Simulation summary

CuHS [P212121, orthorhombic] was studied in HSEsol, where its computed smallest direct gap equals 2.89 eV, its mass density equals 3.58 g/cm3 and its E_hull (compound itself excluded from the hull) equals -38 meV/atom. TiTaTc [P4mm] was studied in DFT (r2SCAN), where its mass density equals 11.29 g/cm3, its E_hull (compound itself excluded from the hull) equals 52 meV/atom, its cohesive energy equals 6.67 eV per atom and its DOS(EF) equals 0.94 per eV per atom. Al2CaSi2Y [P-6m2, hexagonal] was studied in r2SCAN with the coupling to phonons, where its r2SCAN Sommerfeld coefficient equals 7.47 mJ/(mol K²). CsF3V [P63/mmc, hexagonal] was studied in r2SCAN+rVV10, where its maximum on-site magnetic moment equals 2.14 μB, its magnetic polarization J equals 0.00 T and its energetic preference for ferromagnetism over the lowest-lying alternative ordering equals -185 meV per magnetic atom.